We ran r²SCAN on Ca2Ni2Zn (Immm) and found that its E_hull is 0.0 meV/atom, its cohesive energy is 3.19 eV/atom, its density of states at the Fermi energy is 0.51 per eV per atom, its unenhanced Sommerfeld coefficient γ is 6.05 mJ/(mol K²) and its ρ is 4.62 g/cm3.